compound & method & remark & valence offset (film less substrate) [eV] & conduction offset (film less substrate) [eV] \\
\hline
α-AlAsO4(01-12) grown on monoclinic ScTaO4(010) & r²SCAN+rVV10 with HSE06 band edges & - & 0.0325 & 0.471 \\
rhombohedral BaTiO3(11-20) grown on tetragonal AlInAs2(100) [zincblende (110)] & r²SCAN+rVV10 with HSE06 band edges & - & -3.94 & -1.67 \\
Pnma MoO3(100) on F-43m ZnSe(110) & r²SCAN+rVV10 with HSE06 band edges & - & -2.97 & -2.11 \\
orthorhombic CoAsS(010) grown on tetragonal Ga2AsP(001) [zincblende (100)] & r²SCAN+rVV10 with HSE06 band edges & - & -0.50 & -0.48 \\
cubic ZrO2(110) grown on tetragonal BaTiO3(110) & r²SCAN+rVV10 with HSE06 band edges & - & -0.145 & 1.57 \\
R-3m KTbS2(10-14) on Cmc21 Mg2PN3(100) & r²SCAN+rVV10 with HSE06 band edges & 4f levels left out & -0.46 & -2.47 \\
tetragonal CuAlSe2(110) grown on spinel MgSc2S4(110) & r²SCAN+rVV10 with HSE06 band edges & - & 1.26 & 0.959 \\
hexagonal MoSe2(0001) grown on orthorhombic SrGd2O4(100) & r²SCAN+rVV10 with HSE06 band edges & 4f levels left out & -0.0926 & -3.78 \\
PbFCl-type LaSF(001) grown on hexagonal LaBr3(10-11) & r²SCAN+rVV10 with HSE06 band edges & - & 0.367 & -1.68 \\
chalcopyrite ZnSnSb2(100) grown on tetragonal CdSnAs2(100), coincidence cell 3 & r²SCAN+rVV10 with dielectric-dependent hybrid r²SCAN band edges & not checked against measurements & 0.56 & 0.69 \\
orthorhombic MgTe2O5(010) grown on tetragonal Zr3GeO8(101) & r²SCAN+rVV10 with HSE06 band edges & - & 1.06 & -1.38 \\
monoclinic As2Se3(010) grown on chalcopyrite ZnSnSb2(110) & r²SCAN+rVV10 with HSE06 band edges & - & -0.93 & 0.67 \\